| Crystal | Symmetry | Case | Method | Transition level above valence band (+1/-1) [eV] | Transition level below conduction band (+1/-1) [eV] |
|---|---|---|---|---|---|
| copper hafnium selenide (Cu2HfSe3) | C2/m | H_i defect | r²SCAN with HSE06 band edges | 0.82 | 0.45 |